First-principles data

Compound  Symmetry  Case  Functional  Calculated VBM–CBM gap [eV]
C3Ti2Zr  No. 139  (1 1 0) facet, 4.4 Å slab  HISS  0.00
LiMgNaSe2  No. 156  in the NaLiMgS2 lattice  ωB97X  8.35
GdFeTeO6  P-31c  -  HSE06  3.85
O12W3Y2  No. 32  -  DD-r²SCANH with spin-orbit coupling  7.44
C3HfNbTa  No. 44  -  PBEsol  0.00
BaISb  No. 63  -  HSE06  0.00
C24H16O4  C2  -  HSE06  3.70
Co4Pt5Cu  P4/mmm  +1% biaxial strain in the (001) plane  HISS  0.00
H2Mn2O3  No. 164  in the H2Zn2O3 lattice  r²SCAN+rVV10  0.71
C10H10N4  P-1  -  r²SCAN+rVV10  2.52
ordered CaZn2S2.5Te0.5  No. 143  -  HSE06  2.95
SrLaLiSTe2  Cmcm  -  PBEsol  0.86